{"formula": "monoclinic Al5Cu2Ru3", "sg": "P2/m", "xc": "PET-OMat-S (machine-learned potential)", "unit-cell volume (Z = 1) [Å³]": 134.2}